Computed values

| crystal | space group | theory | 400–700 nm absorption cross section per volume of a sphere in water in the small-particle limit [μm²/μm³] | 700–1350 nm absorption cross section per volume of a sphere in water in the small-particle limit [μm²/μm³] |
|---|---|---|---|---|
| YRu2GeP | I4mm | r²SCAN | 16 | 7.5 |